First-principles data

| Formula | Symmetry | Method | Remark | Pugh's ductility index (B/G) | Longitudinal speed of sound [km s⁻¹] | S-wave velocity V_S [km s⁻¹] | Mean sound velocity v_m [km s⁻¹] | Debye temperature [K] | Minimum lattice thermal conductivity [W m-1 K-1] |
|---|---|---|---|---|---|---|---|---|---|
| Al5Ni2Ti | I4/mmm | r2SCAN | metallic, and in good metals electrons carry most of the heat | 1.44 | 7.59 | 4.56 | 5.04 | 628 | 1.6 |
| cubic CrKRb2F6 | - | r²SCAN+U | - | 2.25 | 4.33 | 2.29 | 2.56 | 296 | 0.75 |
| Sc2CoGa2 | C2/m | r2SCAN | metallic, and in good metals electrons carry most of the heat | 2.24 | 5.17 | 2.74 | 3.06 | 352 | 0.88 |
| La2YAlO | P4/mmm | r2SCAN | metallic, and in good metals electrons carry most of the heat | 1.76 | 4.81 | 2.74 | 3.04 | 313 | 0.68 |
| Pd4Sc3 | R-3 | r2SCAN | metallic, and in good metals electrons carry most of the heat | 4.34 | 4.56 | 1.91 | 2.16 | 249 | 0.69 |
| GaZr4P | P4/mcc | r2SCAN | metallic, and in good metals electrons carry most of the heat | 1.52 | 5.96 | 3.53 | 3.91 | 433 | 1.0 |
| SnCuSc | F-43m | r2SCAN | metallic, and in good metals electrons carry most of the heat | 1.54 | 5.26 | 3.11 | 3.44 | 379 | 0.87 |
| BiCu4Sr | F-43m | r2SCAN | metallic, and in good metals electrons carry most of the heat | 3.97 | 3.51 | 1.53 | 1.72 | 197 | 0.54 |
| YMnRuSi2 | I-4m2 | r2SCAN | metallic, and in good metals electrons carry most of the heat | 1.63 | 6.53 | 3.79 | 4.21 | 494 | 1.2 |
| GaScLa2O6 | P2_1/c | r2SCAN | - | 2.05 | 6.67 | 3.63 | 4.05 | 518 | 1.4 |
| Ni2(m-dobdc) (C8H2Ni2O6) | - | r²SCAN+rVV10 | - | 2.59 | 4.91 | 2.48 | 2.78 | 287 | 0.66 |
| Al7Mn5Zr | Cm | r2SCAN | metallic, and in good metals electrons carry most of the heat | 1.29 | 6.44 | 3.98 | 4.39 | 531 | 1.3 |
| V3NiO8 | P1 | r²SCAN+U | - | 2.40 | 7.50 | 3.88 | 4.35 | 575 | 1.7 |
| SnSc4Te4 | C2/m | r²SCAN+rVV10 | metallic, and in good metals electrons carry most of the heat | 1.53 | 4.08 | 2.42 | 2.68 | 263 | 0.54 |
| Cu3MnTe4 | P-43m | r²SCAN+rVV10 | metallic, and in good metals electrons carry most of the heat | 2.64 | 3.02 | 1.51 | 1.70 | 176 | 0.41 |
| Cu3GeSe2S2 | C2 | r2SCAN | metallic, and in good metals electrons carry most of the heat | 2.65 | 4.78 | 2.40 | 2.69 | 298 | 0.74 |